- orthorhombic Ti2As [#62]: DFT-r2SCAN energy above the convex hull 0.0 meV per atom, cohesive energy Ec 5.02 eV/atom, density of states at the Fermi level 0.78 per eV per atom, bare Sommerfeld coefficient 5.55 mJ/(mol K²), D_calc 5.93 g/cm3
- tetragonal Sn3GaMg2 [#123]: DFT-r2SCAN energy above the convex hull 178 meV per atom, cohesive energy Ec 2.63 eV/atom, density of states at the Fermi level 0.43 per eV per atom, bare Sommerfeld coefficient 6.12 mJ/(mol K²), D_calc 5.61 g/cm3, formation energy with SOC 0.044 eV/atom
- monoclinic Ag4Ca5 [#12]: DFT-r2SCAN energy above the convex hull 29 meV per atom, cohesive energy Ec 2.69 eV/atom, density of states at the Fermi level 0.61 per eV per atom, bare Sommerfeld coefficient 13.05 mJ/(mol K²), D_calc 4.06 g/cm3
- Pd19Ge12 [C2]: DFT-r2SCAN energy above the convex hull 72 meV per atom, cohesive energy Ec 4.43 eV/atom, density of states at the Fermi level 0.32 per eV per atom, bare Sommerfeld coefficient 23.6 mJ/(mol K²), D_calc 9.78 g/cm3
- monoclinic Sn3Ir4Ge [#6]: DFT-r2SCAN energy above the convex hull 45 meV per atom, cohesive energy Ec 5.51 eV/atom, density of states at the Fermi level 0.36 per eV per atom, bare Sommerfeld coefficient 6.72 mJ/(mol K²), D_calc 13.46 g/cm3, formation energy with SOC -0.214 eV/atom
- orthorhombic AuPt8 [#71]: DFT-r2SCAN energy above the convex hull 30 meV per atom, cohesive energy Ec 5.40 eV/atom, density of states at the Fermi level 1.52 per eV per atom, bare Sommerfeld coefficient 32.31 mJ/(mol K²), D_calc 20.91 g/cm3, formation energy with SOC 0.022 eV/atom
- tetragonal ThCe4N5 [#87]: DFT-r2SCAN energy above the convex hull 0.0 meV per atom, cohesive energy Ec 6.30 eV/atom, density of states at the Fermi level 0.73 per eV per atom, bare Sommerfeld coefficient 17.3 mJ/(mol K²), D_calc 8.58 g/cm3, formation energy with SOC -1.722 eV/atom
- tetragonal Pt2Ni9Co [#123]: DFT-r2SCAN energy above the convex hull 9 meV per atom, cohesive energy Ec 4.89 eV/atom, density of states at the Fermi level 1.18 per eV per atom, bare Sommerfeld coefficient 33.4 mJ/(mol K²), D_calc 11.79 g/cm3, formation energy with SOC -0.053 eV/atom
- orthorhombic Al2PtCa [#63]: DFT-r2SCAN energy above the convex hull 0.0 meV per atom, cohesive energy Ec 4.67 eV/atom, density of states at the Fermi level 0.38 per eV per atom, bare Sommerfeld coefficient 3.60 mJ/(mol K²), D_calc 6.01 g/cm3, formation energy with SOC -0.929 eV/atom
- TiAl3-type TlPd3 [#139]: DFT-r2SCAN energy above the convex hull 6 meV per atom, cohesive energy Ec 3.84 eV/atom, density of states at the Fermi level 0.33 per eV per atom, bare Sommerfeld coefficient 3.16 mJ/(mol K²), D_calc 13.16 g/cm3, formation energy with SOC -0.248 eV/atom
- tetragonal Ga3La5 [#140]: DFT-r2SCAN energy above the convex hull 17 meV per atom, cohesive energy Ec 4.06 eV/atom, density of states at the Fermi level 0.91 per eV per atom, bare Sommerfeld coefficient 17.12 mJ/(mol K²), D_calc 6.27 g/cm3
- orthorhombic Ni2La2Ca [#65]: DFT-r2SCAN energy above the convex hull 3 meV per atom, cohesive energy Ec 4.06 eV/atom, density of states at the Fermi level 0.86 per eV per atom, bare Sommerfeld coefficient 10.15 mJ/(mol K²), D_calc 5.41 g/cm3
- LiIn [Fd-3m]: DFT-r2SCAN energy above the convex hull 12 meV per atom, cohesive energy Ec 2.35 eV/atom, density of states at the Fermi level 0.16 per eV per atom, bare Sommerfeld coefficient 0.74 mJ/(mol K²), D_calc 5.08 g/cm3; vs lab value: density = 5.158 g/cm³ (single crystal, 293 K)
- monoclinic NiSr2Si2 [#12]: DFT-r2SCAN energy above the convex hull 113 meV per atom, cohesive energy Ec 3.95 eV/atom, density of states at the Fermi level 0.57 per eV per atom, bare Sommerfeld coefficient 6.70 mJ/(mol K²), D_calc 4.13 g/cm3
- Sr3Mg7Ga4 [C2/m]: DFT-r2SCAN energy above the convex hull 18 meV per atom, cohesive energy Ec 2.34 eV/atom, density of states at the Fermi level 0.45 per eV per atom, bare Sommerfeld coefficient 15.0 mJ/(mol K²), D_calc 3.36 g/cm3
- orthorhombic Sc4S3 [#65]: DFT-r2SCAN energy above the convex hull 10 meV per atom, cohesive energy Ec 5.38 eV/atom, density of states at the Fermi level 0.47 per eV per atom, bare Sommerfeld coefficient 7.77 mJ/(mol K²), D_calc 3.42 g/cm3
- KLiRu2O8 [C2/m]: DFT-r2SCAN energy above the convex hull 52 meV per atom, cohesive energy Ec 4.33 eV/atom, density of states at the Fermi level 0.59 per eV per atom, bare Sommerfeld coefficient 16.8 mJ/(mol K²), D_calc 3.32 g/cm3
- orthorhombic AuY7Se5 [#63]: r2SCAN+rVV10 energy above the convex hull 14 meV per atom, cohesive energy Ec 5.41 eV/atom, density of states at the Fermi level 0.53 per eV per atom, bare Sommerfeld coefficient 16.4 mJ/(mol K²), D_calc 6.27 g/cm3, formation energy with SOC -1.739 eV/atom
- Zr2TaAl2 [P4/mbm]: DFT-r2SCAN energy above the convex hull 116 meV per atom, cohesive energy Ec 5.64 eV/atom, density of states at the Fermi level 0.74 per eV per atom, bare Sommerfeld coefficient 8.65 mJ/(mol K²), D_calc 7.16 g/cm3, formation energy with SOC -0.334 eV/atom
- orthorhombic Cu3AsTe4 [#31]: r2SCAN+rVV10 energy above the convex hull 24 meV per atom, cohesive energy Ec 3.21 eV/atom, density of states at the Fermi level 0.39 per eV per atom, bare Sommerfeld coefficient 7.44 mJ/(mol K²), D_calc 6.19 g/cm3, formation energy with SOC -0.029 eV/atom
- hexagonal GaPtLa [#194]: DFT-r2SCAN energy above the convex hull 27 meV per atom, cohesive energy Ec 5.25 eV/atom, density of states at the Fermi level 0.70 per eV per atom, bare Sommerfeld coefficient 4.98 mJ/(mol K²), D_calc 9.82 g/cm3, formation energy with SOC -1.088 eV/atom
- Sr6Bi3O2 [I4/mmm]: r2SCAN+rVV10 energy above the convex hull 71 meV per atom, cohesive energy Ec 4.05 eV/atom, density of states at the Fermi level 0.47 per eV per atom, bare Sommerfeld coefficient 12.2 mJ/(mol K²), D_calc 5.83 g/cm3, formation energy with SOC -1.788 eV/atom
- orthorhombic Ag6MgCa [#25]: DFT-r2SCAN energy above the convex hull 39 meV per atom, cohesive energy Ec 2.77 eV/atom, density of states at the Fermi level 0.31 per eV per atom, bare Sommerfeld coefficient 5.84 mJ/(mol K²), D_calc 7.81 g/cm3
- cubic In4Ir4Sr3 [#217]: DFT-r2SCAN energy above the convex hull 38 meV per atom, cohesive energy Ec 4.40 eV/atom, density of states at the Fermi level 0.62 per eV per atom, bare Sommerfeld coefficient 16.2 mJ/(mol K²), D_calc 9.13 g/cm3, formation energy with SOC -0.446 eV/atom
- Mg2RhTe [Cmcm]: DFT-r2SCAN energy above the convex hull 122 meV per atom, cohesive energy Ec 3.42 eV/atom, density of states at the Fermi level 0.26 per eV per atom, bare Sommerfeld coefficient 2.48 mJ/(mol K²), D_calc 5.42 g/cm3, formation energy with SOC -0.634 eV/atom
- monoclinic TiSc5As6 [#12]: DFT-r2SCAN energy above the convex hull 20 meV per atom, cohesive energy Ec 4.99 eV/atom, density of states at the Fermi level 0.24 per eV per atom, bare Sommerfeld coefficient 6.8 mJ/(mol K²), D_calc 5.03 g/cm3
- tetragonal AlNi14P [#123]: DFT-r2SCAN energy above the convex hull 93 meV per atom, cohesive energy Ec 4.65 eV/atom, density of states at the Fermi level 1.17 per eV per atom, bare Sommerfeld coefficient 44.0 mJ/(mol K²), D_calc 8.62 g/cm3
- tetragonal In2Mg2Ba [#139]: DFT-r2SCAN energy above the convex hull 0.0 meV per atom, cohesive energy Ec 2.47 eV/atom, density of states at the Fermi level 0.44 per eV per atom, bare Sommerfeld coefficient 5.15 mJ/(mol K²), D_calc 4.62 g/cm3
- orthorhombic ZnNa2Si [#63]: DFT-r2SCAN energy above the convex hull 0.0 meV per atom, cohesive energy Ec 2.17 eV/atom, density of states at the Fermi level 0.06 per eV per atom, bare Sommerfeld coefficient 0.52 mJ/(mol K²), D_calc 2.56 g/cm3
- CaNi6Sb4 [P-6m2]: DFT-r2SCAN energy above the convex hull 92 meV per atom, cohesive energy Ec 3.90 eV/atom, density of states at the Fermi level 0.46 per eV per atom, bare Sommerfeld coefficient 11.9 mJ/(mol K²), D_calc 8.07 g/cm3, formation energy with SOC -0.248 eV/atom
- orthorhombic Sn2RhMg [#63]: DFT-r2SCAN energy above the convex hull 0.0 meV per atom, cohesive energy Ec 3.82 eV/atom, density of states at the Fermi level 0.32 per eV per atom, bare Sommerfeld coefficient 3.00 mJ/(mol K²), D_calc 7.44 g/cm3, formation energy with SOC -0.399 eV/atom
- rhombohedral Fe9W2Ta [#166]: DFT-r2SCAN energy above the convex hull 198 meV per atom, cohesive energy Ec 5.32 eV/atom, density of states at the Fermi level 0.83 per eV per atom, bare Sommerfeld coefficient 23.5 mJ/(mol K²), D_calc 11.3 g/cm3, formation energy with SOC 0.171 eV/atom